{"compound": "TmCd3", "space_group": "Pm-3m, No. 221", "method": "PBEsol", "volume of the unit cell [Å³]": 93.12, "number of formula units Z": 1}